First-principles data

InPd<sub>2</sub>Y<sub>6</sub> [Immm, no. 71] was studied in DFT (r2SCAN), where its Y–Pd nearest-neighbor distance equals 2.76 angstrom and its Y–In nearest-neighbor distance equals 3.13 angstrom.